Calculated properties

crystal; space group; theory; remark; result
Sr2ZrTiO6; P4/mmm; PBEsol; -; "cell volume V 130.3 Å³; number of atoms in the cell 10"
Mn3As2O8; P-1; HSE06; not the ground state; cell volume V (Z = 1) 172.7 Å³
Si2GeO6; C222; MACE-MPA-0+D3(BJ) (machine-learned potential); -; cell volume V (Z = 2) 263.5 Å³
TcHg7GeAs6P6; R3; r2SCAN+rVV10; -; "cell volume V (hexagonal axes, Z = 3) 1479 Å³; volume per atom 23.47 Å³"
monoclinic CuNi3Sn2Bi; Cm; PBEsol; -; cell volume V (Z = 2) 235.6 Å³
MnF2·H2O; Amm2; r2SCAN+U; -; "cell volume V 122.5 Å³; number of atoms in the cell 12; volume per atom 10.21 Å³"
orthorhombic MgTiOs2; Cmmm; MS0; -; cell volume V (Z = 2) 117.4 Å³
trigonal AgCuAl4; P3m1; r2SCAN+D3(BJ); -; "cell volume V 90.40 Å³; number of atoms in the cell 6"
orthorhombic In4GaPAs4; Imm2; r2SCAN; -; "cell volume V 534.4 Å³; number of atoms in the cell 20; volume per atom 26.72 Å³"
orthorhombic Ta5Bi; Cmmm; SevenNet-l3i5 (machine-learned potential); doubtful: it relaxed to a cell whose proportions differ from the given one's by over 8%; "cell volume V 230.6 Å³; number of atoms in the cell 12; volume per atom 19.22 Å³"
Li2Sr2PAs; P-6m2; PBEsol; -; "cell volume V 134.8 Å³; number of atoms in the cell 6"
hexagonal copper monoxide (CuO); P63mc; MACE-MPA-0 (machine-learned potential); doubtful: it relaxed to a cell whose proportions differ from the given one's by over 8%; "cell volume V 46.17 Å³; number of atoms in the cell 4"
monoclinic Li2BaCdAs2; P21/c; r2SCAN+rVV10; -; "cell volume V 540.2 Å³; number of formula units Z 4; volume per atom 22.51 Å³"
trigonal CsSc(SO4)2; P-3m1; r2SCAN; -; "cell volume V (12 atoms) 205.6 Å³; volume per atom 17.13 Å³"
hexagonal Hf3In; P63/mmc; optB86b-vdW; -; "cell volume V (8 atoms) 170.6 Å³; volume per atom 21.32 Å³"
hexagonal V2GaN; P63/mmc; CHGNet 0.3.0 (machine-learned potential); -; cell volume V (8 atoms) 93.96 Å³
RbCaRhF6; F-43m; r2SCAN; -; "cell volume V 504.4 Å³; number of formula units Z 4"
monoclinic RuIrO5; P21/c; r2SCAN+rVV10; -; cell volume V (Z = 4) 299.6 Å³
Al4B4N7As; Pmm2; rev-vdW-DF2; -; "cell volume V 201.5 Å³; number of formula units Z 1"
orthorhombic K2NaInAs2; Ibam; HSEsol; -; "cell volume V 687.1 Å³; number of formula units Z 4"
WGeC2; P3m1; PBEsol; -; cell volume V (Z = 4) 197.3 Å³
hexagonal SmAuIn; P-62m; r2SCAN; -; "cell volume V (9 atoms) 212.7 Å³; volume per atom 23.63 Å³"
NaCaB5O6(OH)6·5H2O; P-1; vdW-DF3-opt2; -; "cell volume V 662.4 Å³; number of atoms in the cell 80"
TiSi2O6; C2; MACE-MPA-0+D3(BJ) (machine-learned potential); -; "cell volume V 259.2 Å³; number of atoms in the cell 18"
WTeSe4; P2/m; optB88-vdW; -; "cell volume V 158.4 Å³; number of formula units Z 1"
rhombohedral ordered Ge0.5Si2.5C; R3m; PBEsol; -; "cell volume V (hexagonal axes) 344.5 Å³; number of atoms in the cell 24; volume per atom 14.36 Å³"
monoclinic Ir3Al4; C2/m; MACE-MPA-0 (machine-learned potential); -; cell volume V (Z = 2) 246.3 Å³
ZrSiO4; P2/c; r2SCAN+D3(BJ)-ATM; -; cell volume V (Z = 2) 133.7 Å³
tetragonal YAuP2; I-4m2; WC; -; "cell volume V 157.6 Å³; number of atoms in the cell 8"
β-trilithium antimonide; -; r2SCAN+rVV10; -; "cell volume V 277.6 Å³; number of formula units Z 4"
face-centered cubic palladium; -; PBE; -; "cell volume V (4 atoms) 61.32 Å³; volume per atom 15.33 Å³"
CaB3O3(OH)5·4H2O; P21/c; revPBE+D3; -; "cell volume V 968.6 Å³; number of formula units Z 4"